First-principles data

Ba3P2O2Se6 [P-3m1] by DFT-r2SCAN → energy of formation -1.71 eV/atom